Ba2MgSi2O7 [C2/c], (110) surface by r²SCAN+rVV10 → surface ionization potential (IP) 5.9 eV
LaMgB3O7 [Cmme], (010) surface, ending in half a plane of LaO over BO, from the bulk band edges by DFT-HSE06 → surface ionization potential (IP) 5.9 eV
Ta₂Bi₄O₁₁ [P-1, triclinic], (1 0 1) facet, terminated by 2 O (out of BiO₂) over Bi (out of BiO₂) and Bi, from the bulk band edges by DFT-HSE06 → surface ionization potential (IP) 6.3 eV
MgCd7Te8 [F-43m], (210) surface, ending in half a plane of Te over 4 Cd, from the bulk band edges by DFT-HSE06 → surface ionization potential (IP) 6.3 eV
Sr₃B₂S₆ [C2/c, monoclinic], (1 0 -1) facet, terminated by S over Sr, from the bulk band edges by DFT-HSE06 → surface ionization potential (IP) 5.3 eV
Y₂CS [R-3m, rhombohedral], (10-11) facet, terminated by half a plane of S over Y, from the bulk band edges by DFT-HSE06 → surface ionization potential (IP) 4.2 eV
cristobalite-type boron arsenate, (1 1 2) facet, terminated by O over BAs, from the bulk band edges by DFT-r2SCAN → surface ionization potential (IP) 10.8 eV
SiSe₂ (silicon(IV) selenide) [P2₁/c, monoclinic], (1 0 0) facet, terminated by Se over Se and Si, from the bulk band edges by DFT-HSE06 → surface ionization potential (IP) 6.4 eV
Ni3Mo2O8(SeO3) [P-1], (010) surface, ending in Ni3O8 over 2 Mo, from the bulk band edges by r²SCAN+U → surface ionization potential (IP) 6.5 eV
HgCu₂SiTeS₃ [Cm, monoclinic], (1 1 0) facet, terminated by half a plane of Hg over Te, from the bulk band edges by DFT-HSE06 → surface ionization potential (IP) 5.0 eV
PtCuSr₃O₆ [C2/c, monoclinic], (0 0 1) facet, terminated by O over SrCu, from the bulk band edges by DFT-HSE06 → surface ionization potential (IP) 4.8 eV
HfCrAgS₄ [Imma, orthorhombic], (0 0 1) facet by DFT-r2SCAN → surface ionization potential (IP) 5.8 eV
AlBi₂Se₂BrCl₄ [P-1, triclinic], (0 1 0) facet, terminated by half a plane of Br over Cl, from the bulk band edges by DFT-HSE06 → surface ionization potential (IP) 6.7 eV
Sr3Bi2 [P-3m1], (11-20) surface, 14.1 Å film by DFT-r2SCAN → surface ionization potential (IP) 3.4 eV
V₉Sc₇O₂₄ [P1, triclinic], (0 1 0) facet, terminated by Sc over V₂O₅, from the bulk band edges by r²SCAN+U → surface ionization potential (IP) 3.7 eV
LiAlTeSe [Pna21], (010) surface by r²SCAN+rVV10 → surface ionization potential (IP) 6.0 eV
SmBS₃ [Pna2₁, orthorhombic], (1 1 0) facet, terminated by B over 2 S, from the bulk band edges by DFT-r2SCAN (remark: 4f levels left out) → surface ionization potential (IP) 6.6 eV
trirutile nickel(II) antimonate, (1 0 0) facet, terminated by 3 O over NiSb₂, from the bulk band edges by DFT-HSE06 → surface ionization potential (IP) 9.4 eV
C₈H₁₁NO₇ [P-1, triclinic], (1 -1 0) facet, terminated by HO over O, from the bulk band edges by DFT-HSE06 → surface ionization potential (IP) 6.3 eV
Be₂ZnS₃ [Fdd2, orthorhombic], (0 1 0) facet, terminated by ZnBeS₂ over S, from the bulk band edges by DFT-r2SCAN → surface ionization potential (IP) 6.4 eV
antarcticite (CaCl₂·6H₂O), (0001) facet, terminated by Cl over 3 H, from the bulk band edges by r²SCAN+rVV10 → surface ionization potential (IP) 8.6 eV
LiEu₄C₃N₆I₃ [P6₃/mmc, hexagonal], (11-22) facet, terminated by half a plane of Eu over half a plane of I, half a plane of N, half a plane of LiC, half a plane of N, half a plane of I, half a plane of Eu and N, from the bulk band edges by DFT-r2SCAN → surface ionization potential (IP) 2.6 eV
CdGe5O6, sheet by DFT-PBEsol (remark: doubtful) → ionization potential (IP) 4.9 eV
4H-Ge [P63/mmc], (10-11) surface, 10.9 Å film, hydrogen-capped by DFT (LDA) → surface ionization potential (IP) 4.5 eV
InSb₂S₄Cl [C2/m, monoclinic], (2 0 -1) facet, terminated by Cl (out of Sb₂Cl) over In, from the bulk band edges by DFT-HSE06 → surface ionization potential (IP) 6.9 eV
Ag₅PO₄Te [P4/nmm, tetragonal], (1 0 1) facet, terminated by 2 O over O, from the bulk band edges by DFT-r2SCAN → surface ionization potential (IP) 5.4 eV
Zn₂SrN₂ [P-3m1, trigonal], (0001) facet, terminated by Zn over N, from the bulk band edges by DFT-HSE06 → surface ionization potential (IP) 4.4 eV
Mn₃O₅B [Pbam, orthorhombic], (0 0 1) facet, terminated by Mn₃O₆B₂ over Mn₃O₄, from the bulk band edges by r²SCAN+U → surface ionization potential (IP) 4.8 eV
GaCaLiF₆ [P312, trigonal], (11-20) facet, t_film = 5.1 Å by r²SCAN+D3(BJ)-ATM+SOC → surface ionization potential (IP) 8.7 eV
BaS₃ (barium trisulfide) [P-42₁m, tetragonal], (1 0 1) facet, terminated by S over Ba, from the bulk band edges by r²SCAN+rVV10 → surface ionization potential (IP) 4.7 eV
C₉H₄MnN₂O₄ [P2₁/c, monoclinic], (0 0 1) facet, terminated by H (out of CH₂) over N (out of NH), C, H (out of NH), C, N, CH (out of CH₂) and C, from the bulk band edges by DFT-HSE06 → surface ionization potential (IP) 7.1 eV
Ba₂TeSe [R-3m, rhombohedral], (10-11) facet, terminated by half a plane of Se over Ba, from the bulk band edges by r²SCAN+rVV10 → surface ionization potential (IP) 4.9 eV